First-principles data

HSE06 hybrid DFT gives substitutional Fe on the Ni site (FeNi) in CoNi2CuAl4 intermetallic in R-3m, #166 (1 of 8 replaced) a substitution energy of 1.7 eV.
DFT (PBEsol) predicts that substitutional Mo on the Nb site (MoNb) in NbIr intermetallic in P4/mmm, #123 (1 of 16 replaced) has a substitution energy of 0.3 eV.
HSE06+D3(BJ) gives substitutional As on the Te site (AsTe) in 1T-silicon ditelluride in P-3m1, #164 (1 of 36 replaced) (remark: doubtful: it includes the strain energy of another functional's geometry) a substitution energy of 0.7 eV.
r2SCAN+D3(BJ) predicts that substitutional Ca on the Sr site (CaSr) in orthorhombic perovskite strontium stannate in Pnma, #62 (1 of 8 replaced) (remark: doubtful: it includes the strain energy of another functional's geometry) has a substitution energy of 0.1 eV.
PET-OMAD-S (machine-learned potential) predicts that substitutional Ta on the Zr site (TaZr) (13-fold site) in Zr6CoIn2 intermetallic in P-62m, #189 (1 of 18 replaced) has a substitution energy of 0.8 eV.
r2SCAN meta-GGA predicts that substitutional In on the Al site (InAl) in RuAl2 intermetallic in Fddd, #70 (1 of 32 replaced) has a substitution energy of 1.7 eV.
HSE06 hybrid DFT predicts that substitutional Sb on the Te site (SbTe) (10-fold site) in La2STe2 in Cmc21, #36 (1 of 12 replaced) has a substitution energy of 2.1 eV.
HSE06 hybrid DFT gives substitutional P on the O site (PO) (3-fold site) in M-type gadolinium tantalate (1 of 16 replaced) a substitution energy of 7.5 eV.
r2SCAN meta-GGA gives substitutional Sn on the vanadium site (Sn_{V}) in vanadium tungsten tantalum carbide (VWTaC3) in P3m1, #156 (1 of 4 replaced) a substitution energy of 5.4 eV.
HSE06 hybrid DFT predicts that Hg substituting for Al (site 2 of 2) in CaAl2O4 in P21/m (1 in 16) (remark: doubtful: two programs disagree under PBEsol) has a substitution energy of 11.3 eV.
MACE-MPA-0 (machine-learned potential) gives Pb substituting for Ag in Ag in Fm-3m (1 in 27) a substitution energy of 0.4 eV.
vdW-DF2 predicts that substitutional Sn on the In site (SnIn) in Mg3In intermetallic in P63/mmc, #194 (1 of 12 replaced) (remark: doubtful: it includes the strain energy of another functional's geometry) has a substitution energy of 0.0 eV.
HSE06 hybrid DFT gives substitutional Pb on the Mg site (PbMg) in MgFe2 intermetallic in Fd-3m, #227 (1 of 8 replaced) (remark: doubtful: it includes the strain energy of another functional's geometry) a substitution energy of -0.7 eV.
HSE06 hybrid DFT gives substitutional Nb on the Zr site (NbZr) in Zr2PdAl3 intermetallic in R-3m, #166 (1 of 8 replaced) a substitution energy of 0.5 eV.
r2SCAN meta-GGA predicts that Ni substituting for N in PtN2 in Pa-3 (1 in 16) has a substitution energy of 3.7 eV.
BEEF-vdW gives Se substituting for As (site 3 of 3) in InGa5PAs5 in P2 (1 in 10) (remark: doubtful: it includes the strain energy of another functional's geometry) a substitution energy of 0.1 eV.
MACE-MPA-0 (machine-learned potential) predicts that substitutional In on the Nb site (InNb) (site 1 of 2) in monoclinic C5Nb6 in C2/m, #12 (1 of 18 replaced) has a substitution energy of 4.2 eV.
DFT (PBEsol) predicts that substitutional Sr on the Ca site (SrCa) in Ca2RhAl3 intermetallic in R-3m, #166 (1 of 8 replaced) has a substitution energy of 0.5 eV.
HSE06 hybrid DFT gives Tl substituting for Al in LaGa6Al in P4/mmm (1 in 4) (remark: doubtful: it includes the strain energy of another functional's geometry) a substitution energy of 1.1 eV.
DFT (PBEsol) predicts that Zn substituting for Ni in UNiSn in F-43m (1 in 8) has a substitution energy of 1.2 eV.
r2SCAN meta-GGA gives substitutional Nb on the vanadium site (Nb_{V}) in hafnium vanadium fluoride (HfVF6) in Fm-3m, #225 (1 of 4 replaced) a substitution energy of 2.7 eV.
DFT (PBEsol) predicts that substitutional Ti on the Y site (TiY) in LaYRu2Zn intermetallic in Cm, #8 (1 of 6 replaced) has a substitution energy of 0.8 eV.
vdW-DF3-opt1 predicts that substitutional Cd on the Pd site (CdPd) in Sc4PdNi2Cu intermetallic in R-3m, #166 (1 of 4 replaced) (remark: doubtful: it includes the strain energy of another functional's geometry) has a substitution energy of 1.6 eV.
SOGGA predicts that substitutional W on the Ti site (WTi) in hafnium titanium indium nitride (Hf2TiInN) in P4/mmm, #123 (1 of 6 replaced) has a substitution energy of 1.7 eV.